DFT results

monoclinic Ba(OH)₂ (space group Cm) by r2SCAN+rVV10 => volume of the unit cell 134.5 Å³, number of formula units Z 2
orthorhombic HfTi₂N₃ (space group Immm) by DFT (PBEsol) => volume of the unit cell (Z = 2) 121.0 Å³
orthorhombic Pt₅Ge (space group Cmmm) by DFT (PBEsol) => volume of the unit cell 179.1 Å³, number of atoms in the cell 12
Zn2TiO4 (space group Imma) by DFT (PBEsol) => volume of the unit cell (28 atoms) 301.8 Å³
monoclinic K₆CSe (space group C2/m) by MACE-MPA-0 (machine-learned potential) => volume of the unit cell (Z = 2) 747.9 Å³, volume per atom 46.74 Å³
Ba2Pd2Ga (space group C2/c) by r2SCAN meta-GGA => volume of the unit cell (Z = 4) 530.6 Å³
monoclinic RuPSe (space group P2₁/c) by r2SCAN meta-GGA => volume of the unit cell 197.0 Å³, number of atoms in the cell 12
hexagonal Zr₃Tl₂B₄ (space group P6̄m2) by r2SCAN+rVV10 => volume of the unit cell 133.3 Å³, number of formula units Z 1
monoclinic Ag₇Cu (space group C2/m) by SevenNet-0 (machine-learned potential) => volume of the unit cell (Z = 2) 277.7 Å³, volume per atom 17.36 Å³
rhombohedral ScAgTe₂ (space group R3m) by r2SCAN meta-GGA => volume of the unit cell (hexagonal axes, 12 atoms) 351.6 Å³
Zr5Sb3P (space group P63/mcm) by r2SCAN meta-GGA => volume of the unit cell (Z = 2) 378.0 Å³, volume per atom 21.00 Å³
HfWSi (space group Pnma) by r2SCAN meta-GGA => volume of the unit cell (Z = 4) 197.0 Å³, volume per atom 16.42 Å³
tetragonal CaCo₂As₂ (space group I4/mmm) by HSE06 hybrid DFT => volume of the unit cell 160.7 Å³, number of formula units Z 2
CdSe (space group R3m) by r2SCAN meta-GGA => volume of the unit cell (hexagonal axes) 519.4 Å³, number of atoms in the cell 18
tetragonal SrMgO₂ (space group P4/mmm) by r2SCAN meta-GGA => volume of the unit cell 55.84 Å³, number of atoms in the cell 4
orthorhombic Re₂MoO₉ (space group Cmmm) by PET-OMAD-S (machine-learned potential) => volume of the unit cell 350.8 Å³, number of formula units Z 2, volume per atom 14.62 Å³
monoclinic Y₃Sc₅O₁₂ (space group Pm) by r2SCAN meta-GGA => volume of the unit cell (Z = 1) 240.2 Å³
tetragonal Na₂BaO (space group I4/mmm) by r2SCAN meta-GGA => volume of the unit cell (Z = 6) 694.1 Å³, volume per atom 28.92 Å³
SrCa2O3 (space group P-3m1) by r2SCAN meta-GGA => volume of the unit cell 89.10 Å³, number of atoms in the cell 6
monoclinic NiSO₄·H₂O (space group C2/c) by optB86b-vdW => volume of the unit cell (Z = 4) 340.6 Å³
orthorhombic Sn₃V₃C₄Ge₂ (space group Pmm2) by DFT (PBEsol) => volume of the unit cell 200.3 Å³, number of formula units Z 1, volume per atom 16.70 Å³
kesterite Ag₂ZnSiS₄ by r2SCAN+rVV10 => volume of the unit cell (16 atoms) 327.5 Å³
orthorhombic Ga₄NAs₂Sb (space group Pmm2) by r2SCAN meta-GGA => volume of the unit cell 166.2 Å³, number of atoms in the cell 8
hexagonal EuIn₂As₂ (space group P6₃/mmc) by PBE+U => volume of the unit cell (Z = 2) 289.6 Å³, volume per atom 28.96 Å³
cubic Sr₆SnO₈ (space group Fm3̄m) by DFT (PBEsol) => volume of the unit cell 1023 Å³, number of formula units Z 4, volume per atom 17.05 Å³
TlLuCdTe3 (space group Cmcm) by r2SCAN+rVV10 => volume of the unit cell 764.4 Å³, number of formula units Z 4, volume per atom 31.85 Å³
orthorhombic VMoSi (space group Ima2) by PET-MAD-S 1.6 (machine-learned potential) => volume of the unit cell (12 atoms) 164.4 Å³
rhombohedral Y₂Ru₃Cu (space group R3̄m) by PET-MAD-S 1.6 (machine-learned potential) => volume of the unit cell (hexagonal axes, 18 atoms) 313.3 Å³, volume per atom 17.41 Å³
tetragonal Pb₂BiNbO₆ (space group P4/mmm) by DFT (PBE) => volume of the unit cell 159.0 Å³, number of atoms in the cell 10
monoclinic In₄NP₂As (space group Pm) by DFT (PBEsol) => volume of the unit cell 185.0 Å³, number of atoms in the cell 8
TaCo2Cu (space group P3m1) by DFT (PBEsol) => volume of the unit cell 51.06 Å³, number of atoms in the cell 4
orthorhombic AlBi₂Se₄ (space group Pbam) by DFT (PBEsol) => volume of the unit cell 352.1 Å³, number of atoms in the cell 14